First-principles data

Calculations on MgMnSn (No. 62) with DFT-r2SCAN yield a g(EF) of 0.062 per eV per atom.

Calculations on V2MnNiIr2Al2 (P-4m2) with DFT-r2SCAN yield a g(EF) of 0.64 per eV per atom.

Calculations on Ga3NbNi12 (No. 123) with DFT-r2SCAN yield a g(EF) of 0.49 per eV per atom.

Calculations on AuInSc (No. 190) with DFT-r2SCAN yield a g(EF) of 0.28 per eV per atom.

Calculations on Ag2CuSc8 (No. 12) with DFT-r2SCAN yield a g(EF) of 0.73 per eV per atom.

With DFT-r2SCAN, we obtain for HoD3-type thulium trihydride a g(EF) of 0.007 per eV per atom.

Calculations on MgPt2 (No. 63) with DFT-r2SCAN yield a g(EF) of 0.44 per eV per atom.

Calculations on Al5Fe6W (No. 65) with DFT-r2SCAN yield a g(EF) of 0.52 per eV per atom.

With DFT-r2SCAN, we obtain for Ni5Sn3 (No. 15) a g(EF) of 0.60 per eV per atom.

Calculations on Al8CaSc3 (No. 160) with DFT-r2SCAN yield a g(EF) of 0.66 per eV per atom.

Calculations on Al5MnNi2Ti2 (No. 127) with DFT-r2SCAN yield a g(EF) of 0.46 per eV per atom.

With DFT-r2SCAN, we obtain for GaIr2Sc4Zn (No. 166) a g(EF) of 0.43 per eV per atom.

With DFT-r2SCAN, we obtain for CrMo14Nb (No. 123) a g(EF) of 0.47 per eV per atom.

Calculations on CaSn2 (No. 65) with DFT-r2SCAN yield a g(EF) of 0.37 per eV per atom.

Calculations on YHf2B6 (P6/mmm) with DFT-r2SCAN yield a g(EF) of 0.16 per eV per atom.

With r2SCAN+rVV10, we obtain for Bi4La3Pt3 (No. 220) a g(EF) of 0.76 per eV per atom.